DFT results

PtCa₃P₂ [Pnma, #62] by HSE06, harmonic => E_ZPE from HSE06 phonons 32.2 meV/atom, HSE06-calculated lowest vibrational frequency among modes that double the unit cell (negative for an unstable mode) 36 cm⁻¹, highest phonon wavenumber from the HSE06 hybrid functional 308 cm⁻¹, HSE06-calculated single-axis √⟨u²⟩ of Pt at T = 0 K 0.036 Å, HSE06 mean force constant of Pt 97 N/m, HSE06-calculated single-axis √⟨u²⟩ of Pt at T = 298 K 0.098 Å